Formula	Symmetry	Functional	Result
AuLaAs	P3m1	r²SCAN	elastic tensor component C11 172 GPa; elastic tensor component C12 68.7 GPa; elastic tensor component C13 53.7 GPa; elastic tensor component C33 109 GPa; elastic tensor component C44 50.0 GPa; elastic tensor component C14 -15.8 GPa
RhLaO3	Cmcm	r²SCAN	elastic tensor component C44 69.7 GPa; elastic tensor component C55 59.1 GPa; elastic tensor component C66 97.9 GPa